{"formula": "SnPbGe3Si3", "sg": "Pm", "xc": "DFT (PBEsol)", "volume [Å^3/atom]": 25.0}
{"formula": "Y4Bi2TeSe", "sg": "P2/m", "xc": "r2SCAN+rVV10", "volume [Å^3/atom]": 28.7}
{"formula": "Na3Er(PO4)2", "sg": "C2/m", "xc": "DFT (r2SCAN)", "volume [Å^3/atom]": 12.3}
{"formula": "Li2HgSiSe4", "sg": "Pmn21", "xc": "DFT (PBEsol)", "volume [Å^3/atom]": 23.8}